First-principles data

Task: estimate the r2SCAN+rVV10 result for TaZrTe6 in P-1.
Answer: conventional cell volume 453.3 Å³ and number of formula units Z 2

Q: What does SevenNet-l3i5 (machine-learned potential) give for AlIrY in P-62m?
A: The conventional cell volume is 175.0 Å³, the number of atoms in the cell is 9 and the volume per atom is 19.44 Å³.